Crystal & Symmetry & Functional & Result \\
\hline
Al$_{8}$C$_{3}$SiGe$_{2}$ & Cm & LDA & conventional cell volume 429.7 Å³; number of formula units Z 2 \\
Ti$_{3}$In$_{2}$ & R$\bar{3}$m & WC & unit cell volume (hexagonal axes, Z = 3) 273.8 Å³; volume per atom 18.25 Å³ \\
C$_{14}$H$_{12}$FeN$_{2}$O$_{6}$ & C2/c & r2SCAN+rVV10 & cell volume 1323 Å³; number of atoms in the cell 140; volume per atom 9.450 Å³ \\
CaCo$_{2}$Si$_{2}$N & I4/mmm & r2SCAN & cell volume V (Z = 2) 162.1 Å³ \\
MgCd$_{3}$TeSe$_{3}$ & Cm & PBEsol & unit cell volume (16 atoms) 467.2 Å³ \\
Hf$_{2}$Al$_{3}$ & Fdd2 & BEEF-vdW & volume of the conventional unit cell (Z = 8) 726.7 Å³ \\
NbNiB$_{3}$ & Cmcm & r2SCAN & cell volume (Z = 4) 176.4 Å³ \\
rock-salt InAs & Fm-3m & revPBE+D3(BJ) & unit cell volume 178.1 Å³; number of formula units Z 4 \\
high tridymite (silica) & - & rigid-ion Morse (force field) & unit cell volume (12 atoms) 204.1 Å³; volume per atom 17.01 Å³ \\
CoAl$_{3}$ & Cmcm & r2SCAN & unit cell volume (Z = 4) 214.2 Å³ \\
Ca3Mg3N4 & P2/m & PET-OMat-S (machine-learned potential) & unit cell volume (10 atoms) 161.8 Å³ \\
SrCuAlSe$_{3}$ & P2$_{1}$/m & r2SCAN & volume of the conventional unit cell 267.4 Å³; number of atoms in the cell 12 \\